Simulation summary

chalcopyrite ZnGeP2 in I-42d, +1% uniaxial strain along [110] by PBEsol → theoretical smallest direct gap 1.161 eV; vs experimental value: unstrained ZnGeP2 (chalcopyrite, I-42d): smallest direct gap = 2.37 eV (300 K, A transition, pseudodirect material)
ZnNi2SbO6 in No. 146 by r2SCAN+U → DOS at the Fermi level (SOC included) 0.03 per eV per atom
V3Ni4 in No. 139 by MACE-MPA-0 (machine-learned potential) → wavenumber of the lowest-lying optical phonon at the Brillouin zone centre (negative if imaginary) 100.3 cm-1
Bi3SbO7 in No. 2, holes by r2SCAN + spin-orbit coupling → S (300 K, doping 1e+18 cm⁻³) 689 μV K⁻¹, S (300 K, doping 1e+19 cm⁻³) 491 μV K⁻¹, S (300 K, doping 1e+20 cm⁻³) 294 μV K⁻¹, S (300 K, doping 1e+21 cm⁻³) 106 μV K⁻¹
NaAgSnCl4 in No. 74 by HSE06 → theoretical energy gap 3.57 eV
CuMnIn2Te4 in No. 121 by r2SCAN+rVV10 → average frequency weighted by the Cu partial VDOS 116 cm-1, average frequency weighted by the Mn partial VDOS 151 cm-1, average frequency weighted by the In partial VDOS 103 cm-1, average frequency weighted by the Te partial VDOS 95 cm-1
ordered In1.5Ga0.5O3 in No. 148, N_O, on the 18f position with (x, y, z) = (0.02, 0.2, 0.4) by r2SCAN with HSE06 band edges (remark: further charges may be stable) → ZPL energy for hole capture by the -1 charge state 2.04 eV, Franck–Condon relaxation energy on hole trapping by the -1 charge state 0.77 eV, mean phonon energy ħω for hole capture at q = -1 47 meV, lower limit of the Huang-Rhys parameter for hole capture at q = -1 16.4, classical NMP hole-capture barrier (initial charge state -1) 0.52 eV, emission maximum assuming radiative hole capture by a center of charge -1 1.27 eV
MgFeSi2O6 in No. 15 by r2SCAN+U → E_above_hull 32 meV per atom, density ρ 3.47 g/cm^3
SiC in No. 156 by HSE06 → theoretical energy gap 2.63 eV; vs experimental value: SiC (3C): band gap = 2.3 eV (indirect; same value listed for 0 K and room temperature)
Sr2Bi2O2Te3 in No. 12, neutral V_Bi, in the bismuth-rich limit by r2SCAN+rVV10 → unrelaxed defect formation energy 4.11 eV
BaAg2SiSe2S2 in No. 5 by r2SCAN+rVV10 → density of states effective mass for electrons 0.26 m_e, conduction-band effective DOS at 300 K 3.4e+18 cm^-3, energy offset of the second conduction band from the first 1.34 eV, hole effective mass 0.43 m_e, valence band DOS mass 0.43 m_e, Nv at 300 K 7.2e+18 cm^-3
Ba2Zn4In3Sn in P-4m2 by r²SCAN → shortest Zn–In distance 2.73 Å, shortest Zn–Sn distance 2.84 Å, shortest Ba–Zn distance 3.60 Å
Rb2LiCdF6 in No. 225, biaxial ε∥ = +1%, (001) plane by PET-MAD-S 1.6 (machine-learned potential) → atomic volume 14.9 Å³ per atom
SnSe (100) (Pnma) on top of TlInSe2 (100) by r2SCAN+rVV10 → work of separation W_sep 0.268 J/m^2, minimum atom–atom distance between film and substrate 3.37 Å, interface dipole (ID) -0.162 eV
a-Hf18.18La18.18O63.64, In_Hf by HSE06 (remark: this method missed its lab check; a learned potential made the glass) → standard deviation over sites of the vertical charge transition level above the VBM, charge 0 to -1 0.35 eV, standard deviation over sites of the vertical charge transition level above the VBM, charge -2 to -1 0.51 eV, standard deviation over sites of the vertical charge transition level above the VBM, charge -2 to -3 0.40 eV, standard deviation over sites of the vertical charge transition level above the VBM, charge -3 to -2 0.22 eV
WMoSi4C6 in P3m1, Bi substituting for Si (site 1 of 4), 1 in 16 by r²SCAN → lattice constant a 3.117 Å, lattice constant c 16.35 Å, average bond length at the dopant site (4 nearest neighbors) 2.206 Å, lattice volume change on a per-atom basis 2.451 %